Task: estimate the RPBE result for YScAl2O6 (R32, rhombohedral).
Answer: unit-cell volume (hexagonal axes) 310.1 Å³, number of formula units Z 3 and volume per atom 10.34 Å³

Task: estimate the PBE result for ScZr2ON2 (I4/mmm, tetragonal).
Answer: cell volume (Z = 2) 142.6 Å³

Q: What does PBEsol give for BaAl2 (P4/nmm, tetragonal)?
A: The conventional cell volume is 169.4 Å³, the number of atoms in the cell is 6 and the volume per atom is 28.23 Å³.

Q: What does r²SCAN give for Sn2SbBr (P-6m2)?
A: The volume of the conventional unit cell (4 atoms) is 128.6 Å³ and the volume per atom is 32.16 Å³.

Task: estimate the r²SCAN result for ordered ZnS0.5Se0.5 (P3m1, trigonal).
Answer: unit cell volume (16 atoms) 337.9 Å³

Q: What does r²SCAN give for NaLuSe2 (R-3m, rhombohedral)?
A: The volume of the unit cell (hexagonal axes, Z = 3) is 294.6 Å³.

Task: estimate the r²SCAN result for Al5O6 (P2_1/m, monoclinic).
Answer: volume of the conventional unit cell (Z = 2) 237.4 Å³

Q: What does r²SCAN give for V3Cr2OsSi2 (C2, monoclinic)?
A: The unit cell volume (Z = 2) is 198.1 Å³.

Task: estimate the PET-MAD-S 1.6 (machine-learned potential) result for Si8CGe7 (Amm2, orthorhombic).
Answer: cell volume 628.5 Å³, number of formula units Z 2 and volume per atom 19.64 Å³

Q: What does PBEsol give for MgZnCd2Te2Se2 (Cm, monoclinic)?
A: The unit-cell volume (16 atoms) is 466.2 Å³ and the volume per atom is 29.14 Å³.

Q: What does r²SCAN+SOC give for pyrite-type GeO2?
A: The unit cell volume (12 atoms) is 103.4 Å³ and the volume per atom is 8.617 Å³.

Task: estimate the PET-OMat-S (machine-learned potential) result for K3Cu3As2 (R-3m, rhombohedral).
Answer: unit cell volume (hexagonal axes, Z = 3) 604.3 Å³

Q: What does r²SCAN+rVV10 give for BaCu (R-3m, rhombohedral)?
A: The conventional cell volume (hexagonal axes) is 417.5 Å³ and the number of formula units Z is 6.

Task: estimate the MACE-MPA-0 (machine-learned potential) result for SrFe2O6 (P63/mcm) (remark: not the ground state).
Answer: unit cell volume (Z = 2) 246.4 Å³

Task: estimate the r²SCAN result for Na3Ag3As2 (R-3m, rhombohedral).
Answer: unit-cell volume (hexagonal axes) 556.7 Å³ and number of atoms in the cell 24

Task: estimate the r²SCAN result for Ti2Au3Zn3 (R3m).
Answer: conventional cell volume (hexagonal axes, 24 atoms) 379.4 Å³